First-principles data

GGA-PBEsol gives Mg5Au3 (Cmmm, No. 65) a unit cell volume (16 atoms) of 288.9 Å³.

MACE-MPA-0 (machine-learned potential) predicts that Co6PdPtSi8 (R3, No. 146) has a unit cell volume (hexagonal axes, 48 atoms) of 557.7 Å³.

r²SCAN gives Sc2RuZn2 (I4/mmm, No. 139) a unit cell volume of 169.4 Å³ and a number of atoms in the cell of 10.

GGA-PBEsol gives Ti2AlAg (P4/mmm, No. 123) a unit cell volume (4 atoms) of 63.89 Å³.